First-principles data

With DFT (r2SCAN), we obtain for GaFeMn (space group Pnma, No. 62) an electrons per atom (filled shells, Mn 3d) of 5.6, a band centre from the Fermi level (filled shells, Mn 3d) of -2.80 eV, an electrons per atom (filled shells, Fe 3d) of 6.9, a band centre from the Fermi level (filled shells, Fe 3d) of -2.14 eV, an electrons per atom (filled shells, Ga 4s) of 1.3 and a band centre from the Fermi level (filled shells, Ga 4s) of -7.23 eV. Calculations on Mn<sub>3</sub>HgCl<sub>8</sub> (space group R-3m, No. 166) with r2SCAN+U+rVV10 yield an electrons per atom (filled shells, Hg 5d) of 10, a band centre from the valence band top (filled shells, Hg 5d) of -5.63 eV, an electrons per atom (filled shells, Mn 3d) of 5.2, a band centre from the valence band top (filled shells, Mn 3d) of -2.76 eV, an electrons per atom (filled shells, Cl 3p) of 5.6 and a band centre from the valence band top (filled shells, Cl 3p) of -2.41 eV. With DFT (r2SCAN), we obtain for Ga<sub>3</sub>Mg<sub>2</sub> (space group P4/mbm, No. 127) an electrons per atom (filled shells, Ga 4s) of 1.2, a band centre from the Fermi level (filled shells, Ga 4s) of -6.57 eV, an electrons per atom (filled shells, Ga 4p) of 2.7 and a band centre from the Fermi level (filled shells, Ga 4p) of -3.47 eV. With r2SCAN+rVV10, we obtain for Fr2USe4 (space group I4/mmm) an electrons per atom (filled shells, U 6d) of 3.0, an electrons per atom (filled shells, U 5f) of 2.8, a band centre from the valence band top (filled shells, U 5f) of -1.30 eV, an electrons per atom (filled shells, Se 4p) of 4.5 and a band centre from the valence band top (filled shells, Se 4p) of -1.73 eV. Calculations on La2Pd3P4 (space group P-4m2) with DFT (r2SCAN) yield an electrons per atom (filled shells, La 5d) of 2.1, a band centre from the Fermi level (filled shells, La 5d) of -3.25 eV, an electrons per atom (filled shells, La 4f) of 0.2, a band centre from the Fermi level (filled shells, La 4f) of -2.06 eV, an electrons per atom (filled shells, Pd 4d) of 9.2 and a band centre from the Fermi level (filled shells, Pd 4d) of -3.62 eV. With DFT (r2SCAN), we obtain for BiSnPd<sub>5</sub> (space group P4/mmm, No. 123) an electrons per atom (filled shells, Bi 6s) of 1.7, a band centre from the Fermi level (filled shells, Bi 6s) of -11.51 eV, an electrons per atom (filled shells, Bi 6p) of 3.1 and a band centre from the Fermi level (filled shells, Bi 6p) of -4.45 eV. Calculations on VPdS<sub>2</sub> (space group R3m, No. 160) with DFT (r2SCAN) yield an electrons per atom (filled shells, Pd 4d) of 9.1, a band centre from the Fermi level (filled shells, Pd 4d) of -2.77 eV, an electrons per atom (filled shells, V 3d) of 3.9, a band centre from the Fermi level (filled shells, V 3d) of -2.59 eV, an electrons per atom (filled shells, S 3p) of 4.4 and a band centre from the Fermi level (filled shells, S 3p) of -4.85 eV. With DFT (r2SCAN), we obtain for Mo<sub>3</sub>Ag<sub>2</sub>Te<sub>3</sub>O<sub>16</sub> (space group C2, No. 5) an electrons per atom (filled shells, Ag 4d) of 9.9, a band centre from the valence band top (filled shells, Ag 4d) of -1.28 eV, an electrons per atom (filled shells, Mo 4d) of 3.4, a band centre from the valence band top (filled shells, Mo 4d) of -4.93 eV, an electrons per atom (filled shells, Te 5s) of 1.4 and a band centre from the valence band top (filled shells, Te 5s) of -8.66 eV. Calculations on Na4AgVCl8 (space group Cmmm) with r2SCAN+U+rVV10 yield an electrons per atom (filled shells, Ag 4d) of 9.9, a band centre from the valence band top (filled shells, Ag 4d) of -1.82 eV, an electrons per atom (filled shells, V 3d) of 3.4, a band centre from the valence band top (filled shells, V 3d) of -2.17 eV, an electrons per atom (filled shells, Cl 3p) of 5.6 and a band centre from the valence band top (filled shells, Cl 3p) of -2.77 eV. With r2SCAN+U, we obtain for MoLaBa<sub>2</sub>O<sub>6</sub> (space group C2/m, No. 12) an electrons per atom (filled shells, Ba 5p) of 5.9, a band centre from the valence band top (filled shells, Ba 5p) of -12.39 eV, an electrons per atom (filled shells, La 5d) of 1.3, a band centre from the valence band top (filled shells, La 5d) of -3.64 eV, an electrons per atom (filled shells, La 4f) of 0.3 and a band centre from the valence band top (filled shells, La 4f) of -2.71 eV. With DFT (r2SCAN), we obtain for Ir<sub>5</sub>Co<sub>2</sub>La<sub>12</sub> (space group C2/m, No. 12) an electrons per atom (filled shells, La 5d) of 2.2, a band centre from the Fermi level (filled shells, La 5d) of -2.01 eV, an electrons per atom (filled shells, La 4f) of 0.2, a band centre from the Fermi level (filled shells, La 4f) of -1.94 eV, an electrons per atom (filled shells, Co 3d) of 8.0 and a band centre from the Fermi level (filled shells, Co 3d) of -1.60 eV. Calculations on Zn<sub>3</sub>Ba<sub>2</sub>As<sub>2</sub>O<sub>2</sub> (space group I4/mmm, No. 139) with DFT (r2SCAN) yield an electrons per atom (filled shells, Ba 5p) of 5.9, a band centre from the valence band top (filled shells, Ba 5p) of -12.64 eV, an electrons per atom (filled shells, Zn 3d) of 10, a band centre from the valence band top (filled shells, Zn 3d) of -7.13 eV, an electrons per atom (filled shells, As 4s) of 1.8 and a band centre from the valence band top (filled shells, As 4s) of -10.58 eV.